- garnet-type Ca3In2Si3O12: r2SCAN, without spin-orbit coupling, over all directions effective mass of electrons 0.44 mₑ
- YAgCdCl6 [P-31c]: r2SCAN+rVV10 occupation n_4d per Ag atom 9.9, occupied Ag 4d band center relative to the valence band maximum -1.36 eV, occupation n_4d per Y atom 1.6, occupation n_4d per Cd atom 10, occupied Cd 4d band center relative to the valence band maximum -7.40 eV, occupation n_3p per Cl atom 5.5
- tetragonal AgInSe2, Se-site N (NSe), in the growth that favours it most: r2SCAN+rVV10 with HSE06 band edges formation energy for EF in the middle of the band gap 3.30 eV
- MgRh3Zn2 [P4/mmm]: r²SCAN heat of formation -0.45 eV per atom
- YScInN3 [Imm2]: GGA-PBEsol effective mass of electrons 0.38 mₑ
- BaAgInGa2 [Imm2]: SCAN calculated band gap Eg 0.00 eV
- YPtAs [P-6m2]: vdW-DF2 lowest zone-center optical phonon frequency (negative if imaginary) -60.45 1/cm
- LaY3 [Cmcm]: r²SCAN plasma frequency ωp 2.35 eV, RMS Fermi velocity 2.71 ×10⁵ m/s, product of resistivity and mean free path 25.8 ×10⁻¹⁶ Ω m², ħω_p,min 1.91 eV, largest principal plasma frequency 3.01 eV, ρ × λ (best axis) 16.6 ×10⁻¹⁶ Ω m²
- ordered Cd0.25Zn0.75O [P-4m2], +1% uniaxial strain along [001]: r²SCAN cell volume per atom 12.8 Å3/atom
- CrHfF6 [I4/mmm], spins alternating (001) planes: r²SCAN unit-cell parameter a 5.660 Å, c lattice constant 8.515 Å, theoretical density 4.193 g cm⁻³, mean nearest-neighbor separation 1.989 Å
- NdYBr5 [P21/m]: r2SCAN+rVV10 electron density-of-states effective mass 1.9 mₑ, Nc at room temperature 6.6e+19 cm⁻³, energy separation to the next conduction band of the same spin 0.01 eV, hole mass 5.3 mₑ, hole DOS effective mass 7.9 mₑ, hole effective density of states (Nv) at room temperature 5.6e+20 cm⁻³
- SiSeS [Ima2], (010) surface, ending in Se over S, from the bulk band edges: r2SCAN+rVV10 surface EA 3.60 eV
- ordered Sr2.5Ca2.5Mg [C2/m]: r²SCAN elastic modulus c44 14.0 GPa, elastic modulus c55 13.8 GPa, elastic modulus c66 7.2 GPa, elastic modulus c15 1.8 GPa, elastic modulus c25 0.2 GPa, elastic modulus c35 0.5 GPa
- EuRuB [P4/nmm]: r2SCAN+rVV10 colour parameter L* 63, colour parameter a* -3, CIELAB b* -4, chroma in the CIE L*a*b* colour space 5
- Mo5Cr [Cmmm]: r²SCAN plasma frequency ωp 6.14 eV, RMS Fermi velocity 6.40 ×10⁵ m/s, product of resistivity and mean free path 8.98 ×10⁻¹⁶ Ω m², ħω_p,min 5.52 eV, largest principal plasma frequency 6.43 eV, ρ × λ (best axis) 8.07 ×10⁻¹⁶ Ω m²
- SrCuZn3 [Cmcm]: r²SCAN K0 59 GPa
- K2PtTe2 [Immm]: r2SCAN+rVV10 average Bader charge of K 0.78 e, average Bader charge of Pt -0.55 e, average Bader charge of Te -0.51 e
- CuSeCl [Cmce]: r2SCAN+rVV10 a-axis electron effective mass 0.26 mₑ, effective electron mass in the c direction 0.76 mₑ, conduction-band effective mass along b 6.1 mₑ
- FeMnPtAu5 [Pmm2]: r²SCAN longitudinal wave speed cL in a polycrystal 3.401 km/s, shear sound speed (polycrystalline) 1.298 km/s, Debye temperature from elastic wave velocities 172.4 K
- Hf2(CN2)N2 [P-3m1], interstitial Hf (Hf_i): r2SCAN with HSE06 band edges (2+/4+) thermodynamic transition level above the valence band edge 1.41 eV, (2+/4+) thermodynamic transition level below the conduction band edge 2.13 eV, (0/2+) thermodynamic transition level above the valence band edge 1.92 eV, (0/2+) thermodynamic transition level below the conduction band edge 1.63 eV, (-/0) thermodynamic transition level above the valence band edge 2.78 eV, (-/0) thermodynamic transition level below the conduction band edge 0.76 eV
- Ni12AlP3 [P4/mmm]: HISS calculated band gap Eg 0.00 eV
- BeGaF5 [C2/c]: r²SCAN electron density-of-states effective mass 0.68 mₑ, Nc at room temperature 1.4e+19 cm⁻³, CB1–CB2 separation 2.67 eV, hole mass 6.1 mₑ, hole DOS effective mass 6.2 mₑ, hole effective density of states (Nv) at room temperature 3.9e+20 cm⁻³
- AgCuInGaTe4 [I-4], In-site Sn (SnIn): r2SCAN+rVV10 with HSE06 band edges unpaired electron number in the q = +1 state 0.00, unpaired electron number in the q = 0 state 1, unpaired electron number in the q = -1 state 0.00
- SrPd2InSn [P4/nmm]: r²SCAN (ρλ)_max (worst transport axis) 19.8 ×10⁻¹⁶ Ω m²
- Y5PtS4 [I4/mmm]: r²SCAN (ρλ)_max (worst transport axis) 23.4 ×10⁻¹⁶ Ω m²
- HfTa2C3 [Immm]: PBEsol+SOC resistivity ρ at 300 K 16.0 μΩ cm
- Ba2AuSb [P4/mmm]: GGA-PBEsol cell volume per atom 33.4 Å3/atom
- 2H-WSe2 [P63/mmc], O on Se's site: HSE total magnetic moment in charge state 0 0 μB
- In2BiSe [P4/mmm]: HSE Debye temperature from elastic wave velocities 202.2 K
- Mg2MnAl3 [Cmcm]: r²SCAN orbital-resolved DOS at EF for Mn 3d (eV⁻¹ per Mn atom) 0.64, orbital-resolved DOS at EF for Al 3p (eV⁻¹ per Al atom) 0.22
- Ba2SrAl2P4 [C2/m]: HSE calculated minimum direct band gap 1.06 eV, calculated E_gap with SO coupling 0.95 eV
- MoSi2 deposited on O-terminated diamond (100): r²SCAN γ_int -1.27 J/m2